First-principles data

L12 HfRh3 / r2SCAN meta-GGA / rms displacement along one axis at 298 K (Hf) 0.062 Å / rms displacement along one axis at 298 K (Rh) 0.060 Å